First-principles data

[r²SCAN shifted to the HSE06 gap] rhombohedral Mg₂GaCr₃S₈ in R3̄m, no. 166: index of refraction at 589 nm for light polarized perpendicular to the c-axis = 2.91, refractive index n in the crystallographic c direction at λ = 589 nm = 2.87
[r²SCAN+U shifted to the HSE06 gap] monoclinic NaTiVCl₆ in C2/c, no. 15: refractive index at 589 nm at 7° to the c axis = 1.83, refractive index (589 nm, nearly ⊥ bc plane) = 1.96, refractive index nb at 589 nm = 2.11
[r²SCAN+rVV10 shifted to the HSE06 gap] triclinic C₁₄H₉Cl₃N₂OS in P1̄, no. 2: n (λ = 589 nm, E at 16° to b) = 1.74, index of refraction at 43° to the a-axis for a wavelength of 589 nm = 1.88, refractive index at 589 nm at 29° to the c axis = 1.99
[r²SCAN shifted to the HSE06 gap] triclinic RuMo₂Se₄ in P1, no. 1: n (λ = 589 nm, E at 38° to b) = 3.68, index of refraction at 28° to the a-axis for a wavelength of 589 nm = 3.82, refractive index at 589 nm at 52° to the c axis = 3.91
[r²SCAN shifted to the HSE06 gap] orthorhombic Ag₂RuO₄ in Pnma, no. 62: refractive index n along [100] at λ = 589 nm = 3.41, refractive index nb at 589 nm = 3.72, refractive index n in the crystallographic c direction at λ = 589 nm = 3.25
[r²SCAN+U shifted to the HSE06 gap] monoclinic RbPb₂UBr₈ in P2/m, no. 10: index of refraction at 44° to the a-axis for a wavelength of 589 nm = 1.98, refractive index nb at 589 nm = 2.05, refractive index at 589 nm at 44° to the c axis = 2.21
[r²SCAN+U shifted to the HSE06 gap] monoclinic CoAu₂InO₆ in C2/c, no. 15: refractive index n in the crystallographic c direction at λ = 589 nm = 2.32, refractive index nb at 589 nm = 2.84, refractive index along a* (λ = 589 nm) = 2.88
[r²SCAN shifted to the HSE06 gap] AgIrS2 in P21/m: refractive index nb at 589 nm = 3.66, refractive index n along [100] at λ = 589 nm = 3.71, refractive index at 589 nm normal to the ab plane = 4.23